Crystal & Symmetry & Theory & Remark & Result \\
\hline
N4 O1 Sc5 & I4/m & r2SCAN & - & conventional cell volume (20 atoms) 225.2 Å³; volume per atom 11.26 Å³ \\
Co3 Li2 Ni1 O8 & R3m & PBE & - & conventional cell volume (hexagonal axes) 392.7 Å³; number of formula units Z 3 \\
Ba1 Bi1 Li1 O6 Te1 & F-43m & PBE & - & volume of the conventional unit cell (Z = 4) 523.0 Å³; volume per atom 13.07 Å³ \\
rutile vanadium(IV) oxide & P42/mnm & PET-OMat-S (machine-learned potential) & doubtful: it relaxed to a cell whose proportions differ from the given one's by over 8% & unit cell volume (6 atoms) 61.82 Å³ \\
In1 N3 Sc2 & I4/mmm & PBEsol & - & cell volume V 139.5 Å³; number of atoms in the cell 12; volume per atom 11.62 Å³ \\
S7 Te1 W4 & P3m1 & PBE+D3(BJ) & - & unit-cell volume 217.9 Å³; number of formula units Z 1 \\
indium(III) antimonide-I & - & LDA & - & cell volume V (8 atoms) 271.9 Å³ \\
SiTi & I-4m2 & PBEsol & doubtful & cell volume V (4 atoms) 61.86 Å³ \\